Computed values

| Crystal | Symmetry | Case | experiment | Theory | Result |
|---|---|---|---|---|---|
| Rb2SmScSe4 | R-3m | - | - | r2SCAN+rVV10 | density ρ 4.82 g/cm3; energy relative to the most stable decomposition products 19 meV atom⁻¹ |
| Sc(SCN)2Cl | C2/m | - | - | r2SCAN, of the electrons alone | Δn 0.614; optical refractive index 1.915 |
| AlRhF6 | R-3 | - | - | DD-r2SCANH with spin-orbit coupling | theoretical Eg 7.2 eV |
| rhombohedral W2Fe5Al3 | R-3m | - | - | DFT (r2SCAN) | max. atomic moment 2.22 μ_B; magnetization 0.11 T; absolute spin polarisation at the Fermi level 14 % |
| orthorhombic CrSBr | Pmmn | - | density = 4.148 g/cm³ (single crystal, 100 K, single-crystal XRD) | DFT (PBE) | density ρ 3.52 g/cm3; energy relative to the most stable decomposition products -6 meV atom⁻¹; cohesive energy of the solid 3.63 eV per atom |
| Al2O2ClF | P21/m | - | - | vdW-DF-cx | density ρ 2.89 g/cm3; energy relative to the most stable decomposition products 22 meV atom⁻¹ |
| tetragonal Be2B | P4/nmm | - | Be2B (cubic, Fm-3m): density = 1.89 g/cm³ | DFT (r2SCAN) | density ρ 2.12 g/cm3; cohesive energy of the solid 4.37 eV per atom; DOS at the Fermi level 0.169 per eV per atom |
| tetragonal SrZnI4 | I4_1/a | - | - | HSEsol | theoretical Eg 3.4 eV |
| UCoSb2 | C2/m | - | - | DFT (r2SCAN) | max. atomic moment 2.65 μ_B; absolute spin polarisation at the Fermi level 1 % |
| NiAs-type CoSb | - | - | - | PBEsol with the coupling to phonons | electronic specific heat coefficient γ 3.70 mJ/(mol K²) |
| tetragonal ordered Si0.5Ge0.25Sn0.25 | P-4m2 | -1% isotropic strain within the (001) plane | - | DFT (r2SCAN) | E_strain 2.116 meV atom⁻¹; mean in-plane stress σ∥ (positive = tensile) -1.372 GPa |
| monoclinic LiOsO4 | C2/m | - | - | r2SCAN+rVV10 | volume 11 A^3/atom |
| hexagonal KCuTe | P6_3/mmc | - | - | DFT (r2SCAN) | ε_elec from r2SCAN 6.53 |
| cubic Tl2SnBr6 | Fm-3m | - | - | r2SCAN+rVV10 | magnetization M 0.0 μB/atom |
| tetragonal LaAuSb2 | P4/nmm | - | - | PET-OMAD-S (machine-learned potential) | VRH shear modulus G 29.98 GPa; modulus of elasticity (Hill average) 78.50 GPa; stiffness matrix element C11 112.1 GPa; stiffness matrix element C12 52.02 GPa; stiffness matrix element C13 48.81 GPa; stiffness matrix element C33 95.91 GPa |
| hexagonal KLiWO4 | P6_3 | - | - | DFT (r2SCAN) | volume 17 A^3/atom |